Calculated properties

GaSb(100) covered by ZnTe(100), fit 2 by r²SCAN+rVV10 => shortest distance across 2.58 Å
triclinic Mo1 Nd2 O10 Se2 in P1̄ by r²SCAN => electrons per atom (filled shells, Nd 5d) 1.1, band centre from the valence band top (filled shells, Nd 5d) -3.42 eV, electrons per atom (filled shells, Mo 4d) 3.4, band centre from the valence band top (filled shells, Mo 4d) -4.30 eV, electrons per atom (filled shells, Se 4p) 2.1, band centre from the valence band top (filled shells, Se 4p) -4.84 eV
Fe0.5Mn0.5Pd in P4/mmm, random alloy by r²SCAN => energy of formation -0.26 eV per atom
rhombohedral ordered GeS₀.₇₅Te₀.₂₅ in R3m by PET-OMAD-S (machine-learned potential) => volume 23.3 Å³ per atom
tetragonal Ca1 Hf2 Ir2 in I4/mmm by r²SCAN => volume 21.9 Å³ per atom
Mg2VO4 in C2/m by HSE => lattice constant a 10.84 Å, lattice constant b 3.151 Å, lattice constant c 4.926 Å, density 3.439 g/cm³, mean distance to the nearest neighbour 1.903 Å, β of the conventional cell 110.2 ° [lab value: Mg2VO4 (spinel, Fd-3m): density = 3.66 g/cm³ (X-ray density)]
orthorhombic Cl3 Cu1 I1 Rb2 in Aea2 by r²SCAN+U+rVV10 => quadrupole coupling size (I) 644 MHz, highest NQR line (I) 192 MHz
triclinic H6 In5 O12 Sn1 in P1 by r²SCAN => contrast of the reflectance between polarisations at 633 nm 2 points, mean ε2 of the transitions between bands from 800 to 2500 nm 0.9, mean absorption of a small sphere in water from 700 to 1350 nm 27.5 μm² per μm³, mean absorption of a small sphere in water from 400 to 700 nm 1.1 μm² per μm³
rhombohedral Mg2 O6 Sc1 Ta1 in R3, biaxially strained by +0.75% in the (0001) plane by GGA-PBEsol => lowest optical phonon at the zone centre (negative if imaginary) 189.2 cm⁻¹, mean electronic relative permittivity 4.367, long-wavelength refractive index (mean over directions) 2.090, birefringence (extraordinary less ordinary index) -0.039
rhombohedral Ni8 Sn1 Y3 in R3m by r²SCAN => field gradient Vzz (Sn) 0.66 ×10²¹ V/m², field gradient's asymmetry (Sn) 0.00
hexagonal Ag2 Hf1 in P6/mmm, keeping the HfCu₂ lattice by r²SCAN => mean distance to the nearest neighbour 2.569 Å, mean distance from the Ag site to its 3 nearest neighbours 2.439 Å
trigonal F9 K3 Mg2 Zn1 in P3̄m1 by r²SCAN => electron density of states mass 0.56 m_e, effective density of conduction states at 300 K 1.1e+19 per cm³, distance to the next conduction band 2.92 eV, hole mass 10 m_e, hole density of states mass 21 m_e, effective density of valence states at 300 K 2.4e+21 per cm³
NbP₀.₇₅V₀.₂₅O₅ in Pnma, chemically disordered alloy by HSE => theoretical band gap with spin-orbit coupling 3.82 eV, theoretical least direct gap 3.85 eV, theoretical gap bowing -1.03 eV
DyRu2Si2 in I4/mmm, dilute P solute by r²SCAN (remark: it replaces Si) => heat of solution at saturation -0.10 eV, change of volume -2.7 Å³ per solute atom
tetragonal Al1 Sn1 Ti2 in I4̄m2 by r²SCAN => reflectance (450 nm) 47 %, reflectance (550 nm) 50 %, reflectance (633 nm) 53 %, reflectance (650 nm) 53 %
tetragonal Ba3 Br1 In1 Se4 in I4/mcm, T = 300 K by r²SCAN+rVV10 => lattice thermal conductivity (a) 0.52 W/(m K), lattice thermal conductivity (b) 0.52 W/(m K), lattice thermal conductivity (c) 0.53 W/(m K)
monoclinic K2 Mn1 Te6 Zr2 in C2/m by r²SCAN+rVV10 => electron mass (at 4° from a) 0.59 m_e, electron mass (along b) 0.88 m_e, electron mass (at 4° from the normal to the ab plane) 4.3 m_e
Ag2GaBO4 in I-4, at 300 K by r²SCAN => lattice thermal conductivity within one 100 nm grain (a) 1.5 W/(m K), lattice thermal conductivity within one 100 nm grain (b) 1.5 W/(m K), lattice thermal conductivity within one 100 nm grain (c) 1.0 W/(m K)
stannite-type Cu₂CdSnS₄, +2.4% [100] uniaxial strain by r²SCAN => energy relative to the unstrained cell 1.635 meV/atom, uniaxial stress, positive in tension 1.063 GPa
tetragonal As2 Cu1 Ga3 Te2(114) in P4̄m2 by r²SCAN => adsorption energy of whole CH4 in r2SCAN -0.09 eV
hexagonal Ni6 P2 S1 in P6̄2m by r²SCAN+rVV10 => net moment 0.00 μB per atom
triclinic C₂₆H₂₄MnN₆O₂S₂(001) in P1̄, half a layer of Mn termination above H, CN, N, C, C₂H and HN by r²SCAN+rVV10 => moment within spheres of topmost atoms (Mn) 3.80 μB
triclinic C₉H₁₆DyNaO₉ in P1̄ by r²SCAN+rVV10 => volume 9.2 Å³ per atom
triclinic C₁₅H₁₃N₃O₅ in P1̄ by r²SCAN+rVV10 => energy above hull 324 meV/atom, cohesive energy 5.04 eV/atom, density 1.61 g/cm³
In1 P1, S_P-O_P pair by HSE => binding energy (positive if they attract) (Fermi level at the valence band's top) -0.16 eV, binding energy (positive if they attract) (Fermi level at mid-gap) -0.16 eV
monoclinic As1 Ca2 O7 V1 in Cm, T = 300 K by r²SCAN => cubic forces at classical thermal displacements percent of harmonic 15
O₀.₆₃₆₄La₀.₁₈₁₈Si₀.₁₈₁₈ glass, point defect Zr_La, avg. over sites by r²SCAN (remark: the same calculation in HSE06 failed its lab check; a learned potential made the glass) => transition level above valence band (+1/0) 4.04 eV, transition level above valence band (0/-1) 4.08 eV, transition level above valence band (+1/-1) 4.06 eV
tetragonal Ba2 Cu1 Ge3 Pt4 in P4̄m2 by r²SCAN => mean Bader basin volume (Ba) 23.4 Å³, mean Bader basin volume (Pt) 23.8 Å³, mean Bader basin volume (Cu) 13.9 Å³, mean Bader basin volume (Ge) 16.6 Å³
hexagonal Ga1 Mo2 Zn3(101̄0) in P6₃/mmc, another cut of the same face by r²SCAN => surface energy 2.02 J/m²
Ru2SnP in Pmmn by r²SCAN => states at the Fermi level 0.51 per eV per atom
tetragonal Ba1 Ca7 Cu8 N8 in I4̄m2 by HSE => theoretical band gap 1.15 eV
AgCuAl3 in I4mm, neutral Cu-on-Ag antisite, 45-atom cell, from the pure elements by LDA (remark: doubtful: it includes the strain energy of another functional's geometry) => defect formation energy 0.07 eV